Calculated properties

[LDA (VWN)] GaNi₂Pt (space group I4̄m2): total spin moment = 0.00 μB/formula unit
[r2SCAN] Nd₃GeN (space group Pm3̄m) (remark: another spin order may be lower): magnetic moment = 10.73 μB per formula unit
[PBEsol] Pd₂Ni₂Pt₄Li (space group Imm2) (remark: another spin order may be lower): net moment = 1.58 μB/formula unit
[r2SCAN+rVV10] KSbP₂Se₆ (space group P2₁): magnetic moment = 0.00 μB per formula unit
[PBE] Mn₂OS (space group Pmc2₁): magnetic moment = 0.00 μB per formula unit
[r2SCAN+rVV10] Y2Co2In (space group Immm): total magnetic moment per formula unit = 1.94 μB
[r2SCAN] TlLiCl₂ (space group I4/mcm): magnetic moment = 0.00 μB per formula unit
[r2SCAN] MoZr₂S₆ (space group C2/m) (remark: another spin order may be lower): net moment = 2.00 μB/formula unit
[r2SCAN+rVV10] WAsO₄ (space group P3): total spin moment = 0.00 μB/formula unit
[HSE06] BiKO₃ (space group P6₃22): net moment = 0.00 μB/formula unit
[r2SCAN] ZrTi5C3 (space group C2/m): magnetic moment = 0.00 μB/formula unit
[r2SCAN+rVV10] Sr2FeNbO6 (space group I4/m) (remark: not the ground state): net magnetic moment = 5.00 μB per formula unit
[r2SCAN+U] CoCsCl₄ (space group C2/c) (remark: the magnetic order is undecided): magnetic moment = 2.00 μB per formula unit
[r2SCAN] Fe6PtSi (space group P4/mmm) (remark: another spin order may be lower): total spin moment = 16.14 μB/formula unit
[r2SCAN] Ta₆Ba₅O₁₈ (space group Pmmm): net moment per formula unit = 0.00 μB
[r2SCAN] CoMn₂B₂ (space group Cmmm): total magnetic moment per formula unit = 6.93 μB
[optB86b-vdW] Pt₂Rh (space group P3̄m1): net moment = 0.00 μB/formula unit
[HSEsol] Bi₁₁Sc₁₂O₄₈P (space group C2): total spin moment = 0.00 μB per formula unit
[r2SCAN] BiTlZnY₂ (space group R3m): net moment per formula unit = 0.00 μB
[LDA] FeOI (space group P2/c): total spin moment per formula unit = 0.00 μB
[r2SCAN] Ga₂MgSiAs₄ (space group I4̄2m): magnetic moment per formula unit = 0.00 μB
[r2SCAN+rVV10] In₂CdNa (space group R3̄m): magnetic moment = 0.00 μB per formula unit
[r2SCANh] NaCl-type GdAs (remark: in its own antiferromagnetic order): magnetic moment = 0.00 μB/formula unit
[r2SCAN] Fe₂LaBaO₆ (space group Fm3̄m) (remark: other calculations of this phase find no net moment): magnetic moment = 8.09 μB/formula unit
[rVV10] MnV5B8 (space group C2) (remark: another spin order may be lower): net moment per formula unit = 1.32 μB
[r2SCAN] Bi₃PbLi₃Te₇ (space group R3): net moment = 0.00 μB/formula unit
[r2SCAN] Ac₂Ce₂O₇ (space group Fd3̄m): magnetic moment = 0.00 μB/formula unit
[PBEsol] Zr5TiN6 (space group C2/m): magnetic moment per formula unit = 0.00 μB
[r2SCAN] TcSn₁₆Ca₇O₃₂ (space group Cm): magnetic moment = 1.00 μB per formula unit
[r2SCAN] Y6AuC3 (space group P21/m): total magnetic moment = 0.48 μB per formula unit
[PBE] CrZnO₄ (space group Cmcm): total magnetic moment per formula unit = 0.00 μB
[HSE06] AlGaBaO₄ (space group C2): magnetic moment = 0.00 μB/formula unit